Calculated properties

Within HSE06 with spin-orbit coupling where it matters, averaged at 300 K, over all directions, ordered MgSnAs$_{0.5}$P$_{1.5}$ (space group C2) is found to have a mean hole mass in HSE06 of 0.57 mₑ.

Within HSE06 with spin-orbit coupling where it matters, averaged at 300 K, over all directions, CaMg2P2 (space group P-3m1) is found to have a mean hole mass in HSE06 of 0.49 mₑ.